Within r2SCAN, Ba₃Ca₂Si₂N₆ (space group C2/c, monoclinic) is found to have a volume of the conventional unit cell (52 atoms) of 895.4 Å³.
BeZnSn₂As₄ (space group I4̄2m, tetragonal) was studied in HSE06, where its volume of the conventional unit cell equals 380.0 Å³ and its number of formula units Z equals 2.
W₂MoN₃ (space group Cm, monoclinic) was studied in PET-MAD-S 1.6 (machine-learned potential), where its volume of the conventional unit cell (Z = 2) equals 121.3 Å³.
Within HSE06+D3, Ti13P2S27 (space group P1) is found to have a volume of the conventional unit cell of 750.1 Å³ and a number of formula units Z of 1.